{"compound": "BaAc2ZnO5", "space_group": "I4/mcm", "method": "r²SCAN", "distance to the next valence band [eV]": 0.00}
{"compound": "C12H9NO4", "space_group": "P-1", "method": "r2SCAN+rVV10", "distance to the next valence band [eV]": 0.00}
{"compound": "CsCuTiSe3", "space_group": "P21/m", "method": "r2SCAN+rVV10", "distance to the next valence band [eV]": 0.22}
{"compound": "K₂GeTe₄", "space_group": "P2₁/c, no. 14", "method": "r2SCAN+rVV10", "distance to the next valence band [eV]": 0.00}
{"compound": "ZnTi₂O₂(PO₄)₂", "space_group": "Fdd2, no. 43", "method": "r²SCAN", "distance to the next valence band [eV]": 0.00}
{"compound": "KLi4TlBi2", "space_group": "P4/mmm", "method": "r²SCAN", "distance to the next valence band [eV]": 0.00}
{"compound": "KGaGeSe₃", "space_group": "Cmcm, no. 63", "method": "r2SCAN+rVV10", "distance to the next valence band [eV]": 0.76}
{"compound": "rubidium potassium zinc phosphide RbKZn₂P₂", "space_group": "P3̄m1, no. 164", "method": "r2SCAN+rVV10", "distance to the next valence band [eV]": 0.00}